Computed values

TlScSe2 in P6_3/mmc, No. 194, temperature: 300, bands: hse06, carriers: electrons, doping: 19 by AMSET without the carriers' screening of phonons (r2SCAN's bands fitted to HSE06's, with spin-orbit coupling) => Seebeck coefficient calculated with AMSET at 300 K and an electron concentration of 10¹⁹ cm⁻³ -276 μV K⁻¹, AMSET-calculated power factor (PF) at 300 K, maximised over electron concentration 3.6 μW/(cm K²), maximum n-type power factor along the best axis at 300 K (AMSET) 5.8 μW/(cm K²), best-to-worst-axis S²σ ratio at 300 K from AMSET, at the electron concentration that maximizes the best-axis S²σ 8.9, maximum n-type thermoelectric figure of merit at 300 K for an assumed κL 0.09